[DFT (r2SCAN)] Pt6Cr2B (Fm-3m): magnetic moment = 7.36 μB/formula unit
[r2SCANh] Rb2CuFeCl6 (I4/mmm): magnetic moment = 0.00 μB per formula unit
[DFT-PBE] Sn2AgNi2 (I41/amd): total magnetic moment = 0.00 μB per formula unit
[DFT (r2SCAN)] HfLi4Te2I4 (P2/m): net moment = 0.00 μB/formula unit
[DFT (r2SCAN)] Hg3Zr2Ge2Te2 (I4/mmm): net moment per formula unit = 0.00 μB
[r2SCAN+U] ZnCr2O7 (I-4): magnetic moment per formula unit = 0.00 μB
[DFT (r2SCAN)] PrLu31O64 (Cm) (remark: 4f moments left out): total spin moment = 0.00 μB/formula unit
[OFR2] Ni2VTaO6 (R3) (remark: another spin order may be lower): net magnetic moment = 2.0 μB/formula unit
[r2SCAN+rVV10] HfPu2Rb2Se6 (C2/m): magnetic moment = 10.00 μB/formula unit
[r2SCANh] green phase CuYb2BaO5: total spin moment = 1.00 μB per formula unit
[hybrid DFT (HSE06)] NiMnP (P4/nmm) (remark: other calculations of this phase find no net moment): net magnetic moment = 3.08 μB/formula unit
[r2SCAN+rVV10] RbCdGeAs2 (P-1): net magnetic moment = 0.00 μB/formula unit
[DFT (r2SCAN)] BiIrBa2O6 (P-1) (remark: doubtful; other calculations of this phase find no net moment): total spin moment per formula unit = 2.0 μB
[DFT-PBEsol] CsV3O12SeTe (P63): total magnetic moment = 0.00 μB/formula unit
[DFT (r2SCAN)] Ga4CaBaO8 (Imm2): net moment = 0.00 μB/formula unit
[DFT (r2SCAN)] ZnPtCa2 (Pmc21): total magnetization per formula unit = 0.00 μB
[hybrid DFT (HSE06)] alpha-Co2P2O7 (P21/c): total spin moment = 0.00 μB/formula unit
[DFT (r2SCAN)] YFe3 (Pm-3m): magnetic moment per formula unit = 6.8 μB
[r2SCAN+rVV10] YLiTeS (R3m): magnetic moment = 0.00 μB per formula unit
[DFT (r2SCAN)] AuPd15Mn4 (P4/mmm): net moment = 0.00 μB/formula unit
[DFT (r2SCAN)] Li2PtSi3 (P63/mmc): net magnetic moment = 0.00 μB per formula unit
[r2SCAN+rVV10] monoclinic As2Se3 (P21/c): total spin moment per formula unit = 0.00 μB
[r2SCAN+rVV10] W2Cs3I9 (R3m): total magnetization per formula unit = 0.00 μB
[DFT-PBE] NiCoLi2O4 (P-3m1) (remark: another spin order may be lower): magnetic moment per formula unit = 1.01 μB
[r2SCAN+rVV10] PtY2Se4 (P4/mmm): total spin moment = 0.00 μB/formula unit
[DFT (r2SCAN)] Cr2NaO4 (P-3): magnetic moment = 5.00 μB per formula unit
[r2SCAN+U] VMnO3F3 (R3): net magnetic moment = 3.00 μB per formula unit
[DFT (r2SCAN)] PtVS2Se2 (C2/m) (remark: another spin order may be lower): total magnetic moment per formula unit = 1.16 μB
[rVV10] hauerite (MnS2) (Pa-3): net magnetic moment = 1.00 μB/formula unit
[r2SCANh] MgHgF3 (R-3m): magnetic moment per formula unit = 0.00 μB
[DFT-PBEsol] MnPd2Co (I4/mmm) (remark: another spin order may be lower): total spin moment per formula unit = 6.11 μB
[DFT (r2SCAN)] Mg2Pd6B (P63mc): total spin moment per formula unit = 0.00 μB